Calculated properties

germanium diphosphide (GeP2) (space group Pnma, #62), temperature: 300, bands: hse06, carriers: holes, doping: 19; perturbation theory (r2SCAN); ion-clamped dielectric constant passed to AMSET 8.4
trilithium vanadate (Li3VO4) (space group I-42m, #121), temperature: 900, carriers: electrons, doping: 19; r2SCAN meta-GGA; ion-clamped dielectric constant passed to AMSET 3.1; total (electronic + ionic) dielectric constant passed to AMSET 6.5; effective phonon energy for polar optical scattering 88 meV; P-wave modulus (AMSET input) 123 GPa
CuBe2BS4 (space group I-42m), temperature: 300, bands: hse06, carriers: holes, doping: 19; perturbation theory (r2SCAN); ion-clamped dielectric constant passed to AMSET 6.2